First-principles data

MoGeSi (space group Cmcm) was studied in PBE, where its cell volume equals 173.6 Å³, its number of atoms in the cell equals 12 and its volume per atom equals 14.47 Å³.
Within PET-OMat-S (machine-learned potential), LiCa2Y3S6 (space group C2/m) is found to have a cell volume (24 atoms) of 516.8 Å³.
BaPt(AsO4)2 (space group C2/m) was studied in r2SCAN, where its cell volume equals 348.2 Å³ and its number of formula units Z equals 2.
Within PET-OMat-S (machine-learned potential), PbZn4S5 (space group I4/mmm) is found to have a cell volume (20 atoms) of 383.1 Å³.
zinc-blende gallium arsenide was studied in PBE+D3(BJ), where its cell volume equals 183.2 Å³ and its number of atoms in the cell equals 8.
Within PET-OMat-S (machine-learned potential), Ti2SnN3Br (space group P4/mmm) is found to have a cell volume (7 atoms) of 94.09 Å³.
YCr2Se4 (space group C2/m) was studied in HSE06, where its cell volume equals 328.7 Å³, its number of atoms in the cell equals 14 and its volume per atom equals 23.48 Å³.
Nb6FeGa2 (space group P-62m) was studied in r2SCAN, where its cell volume equals 150.1 Å³ and its number of atoms in the cell equals 9.
PtNiAgCu5 (space group Pmm2) was studied in EAM (force field), where its cell volume (Z = 1) equals 100.6 Å³.
Within PBEsol, Co3Al4 (space group R-3m) is found to have a cell volume (hexagonal axes) of 265.5 Å³ and a number of formula units Z of 3.
PdCuSn2 (space group Pmma) was studied in PBE, where its cell volume (Z = 2) equals 160.8 Å³.
Ba6SrCa5Mg4 (space group C2/m) was studied in PET-MAD-S 1.6 (machine-learned potential), where its cell volume equals 1472 Å³ and its number of atoms in the cell equals 32.